DFT results

Zr5Te2S2 in C2/m, monoclinic by DFT (PBEsol) → cell volume V 391.2 Å³, number of atoms in the cell 18
MgZrTa in Cmme, orthorhombic by r2SCAN meta-GGA → volume of the unit cell (12 atoms) 250.6 Å³, volume per atom 20.88 Å³
PbZn2Se2Te in P3m1, trigonal by HSE06 hybrid DFT → unit cell volume 355.0 Å³, number of atoms in the cell 12, volume per atom 29.59 Å³
Nb3N2 in R-3m, rhombohedral by DFT (PBE) → volume of the unit cell (hexagonal axes) 188.6 Å³, number of atoms in the cell 15
Y2BiN2 in I4/mmm, tetragonal by r2SCAN meta-GGA → volume of the unit cell 224.7 Å³, number of atoms in the cell 10
wurtzite CdSe by PBEsol+D3(BJ) → cell volume 108.6 Å³, number of formula units Z 2, volume per atom 27.14 Å³
BaPdCl4 in Cmc21 by HSE06 hybrid DFT → conventional cell volume (24 atoms) 702.5 Å³, volume per atom 29.27 Å³
Ta2Al in P6_3/mmc, hexagonal by DFT (PBEsol) → unit cell volume (6 atoms) 100.5 Å³
Zr2CoGe in Pmc2_1, orthorhombic by DFT (PBEsol) → cell volume V (Z = 2) 137.8 Å³
hexagonal Li3P by DFT (PBE) → unit cell volume 120.7 Å³, number of atoms in the cell 8
Z-phase TaCrN by OFR2 → unit cell volume 65.66 Å³, number of formula units Z 2
B1 RbH by DFT (PBEsol) → volume of the conventional unit cell 208.1 Å³, number of atoms in the cell 8, volume per atom 26.01 Å³
C7H5FO3 in P21/c by r2SCAN+rVV10 → unit cell volume (64 atoms) 588.8 Å³
Cu2BrI in R3m by DFT (PBEsol) → unit cell volume (hexagonal axes) 292.9 Å³, number of formula units Z 3
Zr2TiN3 in Immm by DFT (PBE) → cell volume (12 atoms) 136.5 Å³
CsRb2As in P-3m1, trigonal by r2SCAN+rVV10 → cell volume (8 atoms) 346.0 Å³
CaMg2N2 in P-3m1, trigonal by r2SCAN meta-GGA → volume of the conventional unit cell (5 atoms) 65.39 Å³, volume per atom 13.08 Å³
cubic AlAs by DFT (PBEsol) → cell volume V (8 atoms) 183.4 Å³
CaPdAgPb2 in I-4m2, tetragonal by PET-OMat-S (machine-learned potential) → unit cell volume 266.7 Å³, number of atoms in the cell 10
HfZrNb2N4 in Pmmm, orthorhombic by MACE-MPA-0 (machine-learned potential) → unit-cell volume (8 atoms) 92.29 Å³
LiBaInAs2 in I-4m2 by HSEsol → cell volume V (10 atoms) 243.0 Å³
V3B3C in Cmcm by r2SCAN meta-GGA → cell volume (Z = 4) 237.4 Å³
Y2Pt2BiSb in R3m, rhombohedral by DFT (PBE) → unit-cell volume (hexagonal axes) 447.2 Å³, number of formula units Z 3, volume per atom 24.85 Å³
Cd3Cr9TeS15 in Pm, monoclinic by HSE06 hybrid DFT → conventional cell volume (28 atoms) 549.1 Å³
Mg2CoN2 in C2/m, monoclinic by r2SCAN meta-GGA → volume of the conventional unit cell (Z = 4) 235.4 Å³, volume per atom 11.77 Å³
AcNiGe2 in Cmcm, orthorhombic by r2SCAN meta-GGA → unit cell volume 331.4 Å³, number of atoms in the cell 16, volume per atom 20.71 Å³
Nb2V3Ir in P6_3/mmc, hexagonal by r2SCAN meta-GGA → cell volume V 182.4 Å³, number of formula units Z 2
TiNbSb in P4/nmm, tetragonal by optB88-vdW → cell volume V (6 atoms) 114.9 Å³
Y2TiSnO7 in Imma by r2SCAN meta-GGA → cell volume V 538.1 Å³, number of formula units Z 4
Rb2MnICl3 in I4mm by r2SCAN+U+rVV10 → volume of the conventional unit cell (14 atoms) 441.7 Å³
Mn2Rh3Ge in P-3m1 by DFT (PBEsol) → volume of the conventional unit cell 80.75 Å³, number of atoms in the cell 6
Hf2Mn3Ge4 in Fmmm, orthorhombic by r2SCAN meta-GGA → volume of the unit cell (Z = 4) 550.4 Å³